Simulation summary

crystal & symmetry & functional & SOC-corrected cohesive energy [eV/atom] \\
\hline
osmium oxide tetrafluoride & P2_12_12_1, no. 19 & r2SCAN+rVV10 & 4.18 \\
calcium hafnate & R-3c, no. 167 & r²SCAN & 6.95 \\
Pt2Sc2O7 & Fd-3m, no. 227 & r²SCAN & 5.64 \\
Sc4Hf3O12 & P1, no. 1 & r²SCAN & 7.40 \\
La8IrCu2 & C2/m & r²SCAN & 4.30 \\
C6H18O6OsP3S6 & C2/c, no. 15 & r2SCAN+rVV10 & 4.07 \\